First-principles data

Compound; Symmetry; Theory; Result
tetragonal Hf2FeRh; No. 123; r²SCAN; "volume of the unit cell 66.16 Å³; number of formula units Z 1"
rhombohedral Y3Sc3B2N8; No. 160; PET-OMat-S (machine-learned potential); "unit cell volume (hexagonal axes) 535.4 Å³; number of formula units Z 3; volume per atom 11.15 Å³"
orthorhombic PtO2; No. 64; r2SCAN+rVV10; "volume of the unit cell 142.3 Å³; number of formula units Z 4"
cubic TaZn2; No. 227; PBEsol; cell volume V (Z = 8) 343.7 Å³
trigonal InGaSbAs; No. 156; PET-MAD-S 1.6 (machine-learned potential); "unit-cell volume 114.7 Å³; number of formula units Z 1"
trigonal Y3PdIn2; No. 164; HSE06; "conventional cell volume 150.4 Å³; number of atoms in the cell 6"
trigonal TlGaSSe; No. 156; rev-vdW-DF2; "volume of the conventional unit cell (4 atoms) 104.0 Å³; volume per atom 26.01 Å³"
rhombohedral Pd3WSe5; No. 146; r²SCAN; "unit cell volume (hexagonal axes, 27 atoms) 518.9 Å³; volume per atom 19.22 Å³"
10H-SiC; No. 156; PBE; "cell volume 210.9 Å³; number of atoms in the cell 20"
orthorhombic GaAl2As3; No. 44; LDA; "unit-cell volume 268.4 Å³; number of formula units Z 2"
orthorhombic LiAgO; No. 65; r²SCAN; cell volume V (12 atoms) 145.1 Å³
monoclinic La2AsSe; No. 15; r²SCAN; cell volume V (Z = 8) 932.6 Å³
Ti4AlC2S; P-6m2; LDA; "unit cell volume 101.1 Å³; number of atoms in the cell 8; volume per atom 12.63 Å³"
hexagonal KLi2F3; No. 189; r2SCAN+rVV10; "unit cell volume 92.28 Å³; number of atoms in the cell 6; volume per atom 15.38 Å³"
tetragonal MgCu2F8; No. 97; LDA; volume of the conventional unit cell (22 atoms) 235.8 Å³
monoclinic RbNaCrO4; No. 9; r²SCAN; "volume of the conventional unit cell 517.2 Å³; number of formula units Z 4; volume per atom 18.47 Å³"